Computed values

In the lab, AgCd2GaS4 (Pmn21) shows a density of 4.726 g/cm³ (orthorhombic, X-ray density). Calculations on AgCd2GaS4 in Pmn21 with DFT (r2SCAN) yield a distance to the convex hull of 0.0 meV atom⁻¹, a cohesive energy (E<sub>coh</sub>) of 3.18 eV/atom and a crystal density of 4.69 g/cm3. Calculations on ordered Ba<sub>0.5</sub>Ca<sub>0.5</sub>InI<sub>3</sub> in R3 with r2SCAN+rVV10 yield a distance to the convex hull of 87 meV atom⁻¹, a cohesive energy (E<sub>coh</sub>) of 3.15 eV/atom, a crystal density of 4.21 g/cm3 and a DFT+SOC formation energy of -1.287 eV/atom. Calculations on AuTc(PO<sub>4</sub>)<sub>2</sub> in P-1 with DFT (r2SCAN) yield a distance to the convex hull of 62 meV atom⁻¹, a cohesive energy (E<sub>coh</sub>) of 5.02 eV/atom, a crystal density of 5.17 g/cm3 and a DFT+SOC formation energy of -1.757 eV/atom. Calculations on C<sub>15</sub>H<sub>13</sub>NO<sub>5</sub>S in P-1 with r2SCAN+rVV10 yield a distance to the convex hull of 349 meV atom⁻¹, a cohesive energy (E<sub>coh</sub>) of 4.96 eV/atom and a crystal density of 1.57 g/cm3. Calculations on Ag<sub>2</sub>MnPuO<sub>6</sub> in P-1 with r2SCAN+U yield a distance to the convex hull of 175 meV atom⁻¹ and a crystal density of 8.24 g/cm3. With r2SCAN+rVV10, we obtain for C<sub>13</sub>H<sub>19</sub>ClINO in P-1 a distance to the convex hull of 140 meV atom⁻¹, a cohesive energy (E<sub>coh</sub>) of 4.49 eV/atom, a crystal density of 1.63 g/cm3 and a DFT+SOC formation energy of -0.185 eV/atom. With r2SCAN+rVV10, we obtain for RbSnBrF<sub>2</sub> in P2<sub>1</sub>/m a distance to the convex hull of 47 meV atom⁻¹, a cohesive energy (E<sub>coh</sub>) of 3.74 eV/atom, a crystal density of 4.11 g/cm3 and a DFT+SOC formation energy of -2.228 eV/atom. With r2SCAN+U, we obtain for Li5MnBr8 in Cmmm a distance to the convex hull of 25 meV atom⁻¹ and a crystal density of 3.69 g/cm3.